Simulation summary

Q: What does r2SCAN give for Cr2CoIr9 (space group P4/mmm, tetragonal)?
A: The N(E_F) including spin-orbit coupling is 0.87 per eV per atom and the E_coh with spin-orbit coupling is 5.91 eV per atom.

Q: What does r2SCAN give for ZnIn8Sn2 (space group C2/m, monoclinic)?
A: The N(E_F) including spin-orbit coupling is 0.39 per eV per atom.

Q: What does r2SCAN give for MgRh2Sn4 (space group R-3m)?
A: The N(E_F) including spin-orbit coupling is 0.42 per eV per atom.

Task: estimate the r2SCAN result for VPd3Pt (space group Cmcm, orthorhombic).
Answer: N(E_F) including spin-orbit coupling 0.84 per eV per atom